Simulation summary

Within r2SCAN meta-GGA, the Pd₆Ag₂P (311) surface [Fm3̄m, No. 225] is found to have an E_surf of 1.40 J/m². C₂H₁₈MnN₂O₁₂S₂ [P1̄, No. 2] was studied in HSE06 hybrid DFT, where its largest magnitude of the magnetisation integrated over one Mn-centred atomic sphere equals 4.31 μB. Within r2SCAN+rVV10, Na2Mn2USe6 [C2/m] is found to have a volume of 24.3 Å3/atom. Within r2SCAN + spin-orbit coupling, holes in ZnBe2S3 [Fdd2] is found to have a Seebeck coefficient α for a doping density of 1e+18/cm³ at room temperature of 563 uV/K, a Seebeck coefficient α for a doping density of 1e+19/cm³ at room temperature of 368 uV/K, a Seebeck coefficient α for a doping density of 1e+20/cm³ at room temperature of 194 uV/K and a Seebeck coefficient α for a doping density of 1e+21/cm³ at room temperature of 67 uV/K. C₁₂H₈N₂O₆U [Cc, No. 9] was studied in r2SCAN+rVV10 shifted to the HSE06 gap, where its refractive index along the b axis at 589 nm equals 1.69, its 589 nm refractive index for polarization 35° off the c-axis equals 1.88 and its principal refractive index at 589 nm (27° from a) equals 1.91. TlSb4F13 [I-4] was studied in HSE06 hybrid DFT, where its ε_inf equals 2.68, its refractive index n equals 1.64, its double refraction equals 0.026, its R (below Eg) equals 0.058 and its electronic polarizability volume equals 25.7 Å³ per formula unit. Within HSE06 hybrid DFT, C₄H₅EuN₂O₇S [P2₁/c, No. 14] is found to have a calculated bandgap of 1.83 eV. Within r2SCAN+rVV10 with HSE06 band edges, a Bi monovacancy in TlBiS₂ (thallium bismuth disulfide) [R3̄m, No. 166] (growth conditions giving the lowest defect formation energy) (remark: further charges may be stable) is found to have a ΔEf(q = +3) with the Fermi energy at the VBM of 1.58 eV, a ΔEf(q = +2) with the Fermi energy at the VBM of 1.73 eV, a ΔEf(q = +1) with the Fermi energy at the VBM of 1.38 eV and a ΔEf(q = -3) with the Fermi energy at the VBM of 1.74 eV.